First-principles data

Task: estimate the r2SCAN+rVV10 result for Br8H2Np (C2/m, no. 12).
Answer: density-of-states mass of conduction electrons 8.4 m_0, effective DOS Nc (T = 300 K) 6.1e+20 per cm³, energy offset of the next same-spin conduction band 0.00 eV, hole effective mass mp* 2.3 m_0, density of states effective mass of holes 5.1 m_0 and NV (300 K) 2.9e+20 per cm³